Calculated properties

With r2SCAN, we obtain for Ba₃Cl₂MgS₃ (P6₃/mcm, no. 193) a net moment of 0.00 μB per formula unit. With r2SCAN, we obtain for Al₂MgO₂₄Si₁₀ (Cm, no. 8) a magnetic moment of 0.00 μB/formula unit. With r2SCAN, we obtain for InLa₃Sn₂ (Pnma, no. 62) a magnetic moment per formula unit of 0.00 μB. With r2SCAN+rVV10, we obtain for Be2SeS (Pmn21) a net magnetic moment per formula unit of 0.00 μB.